At the r2SCAN+rVV10 level, Sr₂TiGeO₆ (Fm-3m, cubic) shows a total spin moment per formula unit of 0.00 μB.

At the HSEsol level, cubic double perovskite Ba₂ZnUO₆ shows a total spin moment per formula unit of 0.00 μB.

At the DFT (r2SCAN) level, FeCoPd10 (P3m1) shows a total spin moment per formula unit of 9.20 μB.

According to r2SCAN+rVV10, KOsBr₆ (C2/c, monoclinic) has a total spin moment per formula unit of 0.00 μB.

According to r2SCAN+rVV10, Na₃Cu₃As₂ (R-3m, rhombohedral) has a total spin moment per formula unit of 0.00 μB.

At the r2SCAN+rVV10 level, Y2ScNi2Bi5 (P21/m) shows a total spin moment per formula unit of 0.00 μB.

At the r2SCAN+rVV10 level, NaCaMgCo₂Ge₂ (P4/nmm, tetragonal) (remark: the magnetic order is undecided) shows a total spin moment per formula unit of 0.00 μB.

At the PBEsol0 level, antifluorite potassium hexachlororhenate (remark: not the ground state) shows a total spin moment per formula unit of 3.00 μB.